Within r2SCAN+rVV10, the 119Sn Mössbauer effect in Ba2Se2SnTe2 in P2_1/m is found to have an isomeric shift of Sn referred to CaSnO3 or SnO2 of 1.60 mm/s, an electric quadrupole splitting at the tin nucleus of 0.16 mm/s, a Vzz at the Sn nucleus of -1.93 ×10²¹ V/m² and a ηQ(Sn) of 0.36. Within r2SCAN+rVV10 shifted to the HSE06 gap, thallium praseodymium yttrium telluride (Tl3PrY2Te6) in C2/m is found to have a static refractive index n(0) of 2.99, a high-frequency dielectric constant ε∞ of 8.95, a RI at 589 nm of 3.51, a long-wavelength Δn of 0.053, a birefringence at 589 nm of 0.054 and an E_onset (direct absorption, α = 1/μm) of 2.26 eV. Within r2SCAN+U, Li2Ni3(P2O7)2 in P21/c is found to have an elastic modulus c11 of 156 GPa, an elastic modulus c12 of 57.6 GPa, an elastic modulus c13 of 47.3 GPa, an elastic modulus c22 of 165 GPa, an elastic modulus c23 of 61.0 GPa and an elastic modulus c33 of 168 GPa. Within r2SCAN, Al2As3Ga4P3 in Pm is found to have a calculated lowest direct bandgap of 1.675 eV.